Simulation summary

compound  symmetry  case  functional  remark  formation energy with Fermi level in mid gap [eV]
Li3NbO4  P2/c  interstitial Li, in the growth that favours it most  r²SCAN with HSE06 band edges  further charges may be stable  -0.49
gallium vanadate  Cmcm, orthorhombic  vanadium vacancy (Vac<sub>V</sub>), defect formation energy minimized over growth conditions  r²SCAN with HSE06 band edges  further charges may be stable  6.11
BaO<sub>8</sub>P<sub>2</sub>Zn<sub>2</sub>  P2<sub>1</sub>/c, monoclinic  substitutional dysprosium on the barium site (Dy<sub>Ba</sub>), defect formation energy minimized over growth conditions  r²SCAN with HSE06 band edges  -  1.14
GeSi2As3  C2/m  Te on As's site, site 4i at 0.04 0 0.33, in the growth that favours it most  r²SCAN+rVV10 with HSE06 band edges  further charges may be stable  0.64
magnesium germanium arsenide  I-42d, tetragonal  germanium antisite on the arsenic site (Ge<sub>As</sub>), defect formation energy minimized over growth conditions  r²SCAN with HSE06 band edges  -  1.33
Ag<sub>2</sub>In<sub>2</sub>S<sub>5</sub>Zn  Cm, monoclinic  zinc vacancy (V<sub>Zn</sub>), defect formation energy minimized over growth conditions  r²SCAN with HSE06 band edges  further charges may be stable  0.86
BeO<sub>4</sub>Zn<sub>3</sub>  Pmn2<sub>1</sub>, orthorhombic  beryllium self-interstitial (Be<sub>i</sub>), defect formation energy minimized over growth conditions  r²SCAN with HSE06 band edges  further charges may be stable  1.28
CdMgTe<sub>2</sub>  Cm, monoclinic  magnesium antisite on the cadmium site (Mg<sub>Cd</sub>), 2a position (0.5, 0, 0.5), optimal growth conditions for forming this defect  r²SCAN+rVV10 with HSE06 band edges  -  0.01
diamond-cubic Ge  Fd-3m  Ge vacancy, in the growth that favours it most  r²SCAN with HSE06 band edges  In silicon so small a cell misses the pairing of the vacancy's bonds, so +1 comes out stable, which it isn't, and in r2SCAN the levels were 0.4 eV off  2.71
S<sub>3</sub>SeSr<sub>4</sub>  C2/m, monoclinic  substitutional nitrogen on the selenium site (N<sub>Se</sub>), defect formation energy minimized over growth conditions  r²SCAN+rVV10 with HSE06 band edges  -  1.46
chalcopyrite copper aluminum disulfide  I-42d, tetragonal  hydrogen at an interstitial site (H<sub>i</sub>), defect formation energy minimized over growth conditions  r²SCAN with HSE06 band edges  further charges may be stable  1.86
BaAg2SnSeS3  P1  K on Ba's site, in the growth that favours it most  r²SCAN+rVV10 with HSE06 band edges  -  -0.54
Sr3GeO5  P4/ncc  F on O's site, site 4c at 0.25 0.25 0.29, in the growth that favours it most  r²SCAN with HSE06 band edges  -  -0.58
Cd<sub>4</sub>S<sub>2</sub>SeTe  I-42m, tetragonal  substitutional fluorine on the tellurium site (F<sub>Te</sub>), defect formation energy minimized over growth conditions  r²SCAN+rVV10 with HSE06 band edges  -  0.67
BaP<sub>8</sub>  P-1, triclinic  substitutional oxygen on the phosphorus site (O<sub>P</sub>), Wyckoff 2i, x = 0.1, y = 0.38, z = 0.67, growth conditions giving the defect its lowest formation energy  r²SCAN with HSE06 band edges  -  1.88
Hg<sub>3</sub>Rb<sub>2</sub>S<sub>4</sub>  Ibam, orthorhombic  mercury antisite on the sulfur site (Hg<sub>S</sub>), defect formation energy minimized over growth conditions  r²SCAN+rVV10 with HSE06 band edges  further charges may be stable  1.11
cobalt diarsenide  P2<sub>1</sub>/c, monoclinic  hydrogen at an interstitial site (H<sub>i</sub>), defect formation energy minimized over growth conditions  r²SCAN with HSE06 band edges  -  1.37
CdCu<sub>2</sub>GeTe<sub>4</sub>  I-42m, tetragonal  germanium vacancy (V<sub>Ge</sub>), defect formation energy minimized over growth conditions  r²SCAN+rVV10 with HSE06 band edges  further charges may be stable  2.40
Mg2GeO4  Fd-3m  interstitial Ge, in the growth that favours it most  r²SCAN with HSE06 band edges  further charges may be stable  4.66
antifluorite potassium hexachloroplatinate  Fm-3m, cubic  substitutional barium on the potassium site (Ba<sub>K</sub>), in equilibrium with the host's decomposition products  r²SCAN+rVV10 with HSE06 band edges  further charges may be stable  -0.28
CuGaSeS  I212121  Se vacancy, in the growth that favours it most  r²SCAN with HSE06 band edges  -  1.76
Be<sub>2</sub>O<sub>10</sub>P<sub>3</sub>Rb  C2/c, monoclinic  substitutional copper on the beryllium site (Cu<sub>Be</sub>), defect formation energy minimized over growth conditions  r²SCAN with HSE06 band edges  -  0.74
CsO<sub>8</sub>P<sub>2</sub>Sb  P-3, trigonal  substitutional silicon on the antimony site (Si<sub>Sb</sub>), defect formation energy minimized over growth conditions  r²SCAN with HSE06 band edges  further charges may be stable  0.83
rock-salt CaS  Fm-3m  interstitial Ca, in the growth that favours it most  r²SCAN with HSE06 band edges  further charges may be stable  2.12
H<sub>4</sub>MgNiSr  P2<sub>1</sub>3, cubic  nickel vacancy (V<sub>Ni</sub>), in equilibrium with the host's decomposition products  r²SCAN with HSE06 band edges  further charges may be stable  0.73
wurtzite aluminum arsenide  P6<sub>3</sub>mc, hexagonal  substitutional titanium on the aluminum site (Ti<sub>Al</sub>), defect formation energy minimized over growth conditions  r²SCAN with HSE06 band edges  -  1.72
Mg4SnSe6  Cc  interstitial H, in the growth that favours it most  r²SCAN+rVV10 with HSE06 band edges  -  1.28
La2ZnPtO6  P21/c  N on O's site, site 4e at 0.26 0.7 0.05, in the growth that favours it most  r²SCAN with HSE06 band edges  -  3.88
AgBaFS  P4/nmm, tetragonal  fluorine vacancy (V<sub>F</sub>), defect formation energy minimized over growth conditions  r²SCAN with HSE06 band edges  further charges may be stable  1.19
Mg<sub>3</sub>Se<sub>4</sub>Zn  P-43m, cubic  magnesium antisite on the zinc site (Mg<sub>Zn</sub>), defect formation energy minimized over growth conditions  r²SCAN+rVV10 with HSE06 band edges  -  -0.08
CdMg<sub>4</sub>S<sub>5</sub>  I-4m2, tetragonal  substitutional terbium on the cadmium site (Tb<sub>Cd</sub>), defect formation energy minimized over growth conditions  r²SCAN with HSE06 band edges  further charges may be stable  0.59
calcium metagermanate perovskite  Pnma, orthorhombic  calcium vacancy (V<sub>Ca</sub>), defect formation energy minimized over growth conditions  r²SCAN with HSE06 band edges  -  2.63